Ti3O3N2F4 (Amm2)
functional: r²SCAN
magnetic moment per formula unit: 0.00 μB

LaNaO4V (I4mm, No. 107)
functional: DFT-LDA
remark: other calculations of this phase find no net moment
magnetic moment per formula unit: 0.76 μB

N2SrTa2 (R-3m, No. 166)
functional: r²SCAN
magnetic moment per formula unit: 0.00 μB

Sb2SrTe4 (P-3m1, No. 164)
functional: r²SCAN
magnetic moment per formula unit: 0.00 μB

Li7Se2Tl (I4/mmm, No. 139)
functional: GGA-PBE
magnetic moment per formula unit: 0.00 μB

LaLiO4Pt2 (P42/mmc, No. 131)
functional: r²SCAN
magnetic moment per formula unit: 0.00 μB

InO3Sc (R3c, No. 161)
functional: HSE
magnetic moment per formula unit: 0.00 μB

Ba4O9P2Ti5 (P4/mmm, No. 123)
functional: r²SCAN
remark: the magnetic order is undecided
magnetic moment per formula unit: 1.06 μB